Simulation summary

formula, symmetry, method, remark, result
GaAl3Sb4, Pmm2, HSE06, -, conventional cell volume 234.0 Å³; number of atoms in the cell 8; volume per atom 29.25 Å³
ScB3N4, Imm2, PBE+D3(BJ), -, conventional cell volume (Z = 2) 166.4 Å³
SnPt5, P-62m, r²SCAN-L, -, unit-cell volume 98.38 Å³; number of atoms in the cell 6; volume per atom 16.40 Å³
InKO2, P63/mmc, optPBE-vdW, -, volume of the unit cell (8 atoms) 120.6 Å³
GaAlO3, R3m, MACE-MPA-0+D3(BJ) (machine-learned potential), -, unit cell volume (hexagonal axes) 293.3 Å³; number of formula units Z 6
SnGaAl2Nb12, Fm-3, r2SCAN, -, volume of the unit cell (Z = 4) 1128 Å³; volume per atom 17.63 Å³
Co2CdMgO4, Pm, r2SCAN, not the ground state, conventional cell volume 102.7 Å³; number of atoms in the cell 8; volume per atom 12.84 Å³
Sn2Te5, R-3m, vdW-DF-cx, -, "volume of the conventional unit cell (hexagonal axes, 21 atoms) 663.6 Å³; volume per atom 31.60 Å³"